Calculated properties

CuGaS2 (110) on top of ZnGeP2 (110)
functional: r2SCAN+rVV10 with dielectric-dependent hybrid r2SCAN band edges
remark: not checked against measurements
E_v(CuGaS2) - E_v(ZnGeP2): -0.28 eV
E_c(CuGaS2) - E_c(ZnGeP2): 0.13 eV